Calculated properties

When a (1 0 0) slab of A15 Mo3Ir (Mo-terminated, with Mo2Ir beneath) is calculated with DFT (r2SCAN), the work function φ is 4.11 eV.
When RbAlO2 in Fd-3m is calculated with DFT (r2SCAN), the shear modulus is 46.8 GPa, the E is 122 GPa, the Poisson ratio is 0.30, the D_calc is 3.71 g/cc, the modulus of hydrostatic compression is 101 GPa and the universal anisotropy is 2.7.
When MgCdTi2O6 in R3 is calculated with hybrid DFT (HSE06), the calculated E_g^dir is 5.00 eV and the calculated E_g (with SOC) is 4.83 eV.
When AgZn2GaTe4 in I-42m is calculated with r2SCAN + spin-orbit coupling, the intrinsic a-axis conductivity normalised by the relaxation time τ at 600 K is 0.00010 ×10¹⁸ per Ω m s, the intrinsic a-axis conductivity normalised by the relaxation time τ at 900 K is 0.0058 ×10¹⁸ per Ω m s, the σ_c/τ (undoped, 600 K) is 0.00011 ×10¹⁸ per Ω m s and the σ_c/τ (undoped, 900 K) is 0.0058 ×10¹⁸ per Ω m s.
We ran r2SCAN + spin-orbit coupling on InSe in C2/m and found that its VB spin splitting is 0.00 meV, its k-linear spin-splitting coefficient of the valence band is 0.00 eV Å, its conduction-electron spin splitting is 0.00 meV and its coefficient α of the linear-in-k spin splitting in the conduction band is 0.00 eV Å.
We ran DFT (LDA) on Rb2NbSeBr3F2 in Fmm2 and found that its average volume per atom is 26.5 A^3/atom.
When a Tm2O2S(0001) [P-3m1]/Y2SiO5(20-1) [C2/c] junction is calculated with r2SCAN+rVV10 with HSE06 band edges (remark: 4f levels left out), the valence band offset E_v(Tm2O2S) − E_v(Y2SiO5) is 1.27 eV and the conduction band offset E_c(Tm2O2S) − E_c(Y2SiO5) is -1.16 eV.
When BaBiBS4 in C2/m is calculated with DFT (r2SCAN), the average distance d_avg from Ba to the 9 nearest atoms is 3.345 angstrom.
When ordered In0.5Ga0.25Al0.25Se in C2 (+4.5% biaxial strain in the (001) plane) is calculated with DFT (r2SCAN), the cell length a is 10.35 angstrom and the cell length b is 9.053 angstrom.
When trirutile V2WO6 is calculated with r2SCAN+U, the dE_g/dP is -10.7 meV/GPa, the calculated ∂E_g/∂(ln V) is 2.44 eV, the calculated a_V (lowest direct gap) is 2.44 eV, the logarithmic derivative of the magnetic moment with respect to volume is 0.29 and the modulus of hydrostatic compression is 227 GPa.
When CeI2Br6 in C2/c is calculated with r2SCAN+rVV10, the heat of formation is -0.94 eV/atom.
We ran DFT (r2SCAN) on Sc6Rh5 in Immm and found that its interband part of Im ε(ω) at a photon energy of 3 eV is 9.4 and its interband part of Im ε(ω) at a photon energy of 5 eV is 12.
When (010)-oriented NiGe contact on (001)-oriented germanium, with phosphorus substituted for germanium at the interface (1.55×10¹⁴ per cm²) is calculated with DFT (r2SCAN) (remark: the Fermi level reaches a band edge; a lone dopant may differ; an idealized interface; this method failed its lab check), the change in n-type Schottky barrier height (doped − undoped) is -0.02 eV.
When LaScNi4 in F-43m is calculated with DFT (r2SCAN), the heat of formation is -0.32 eV/atom.
When LaMnSbO in P4/nmm is calculated with DFT (r2SCAN), the average volume per atom is 21.7 A^3/atom.
When YCuTe2 in P2/m is calculated with phonons at Γ and the response to a field (r2SCAN+rVV10), the DC dielectric constant specified in the AMSET settings is 17.7 and the effective POP energy is 20 meV.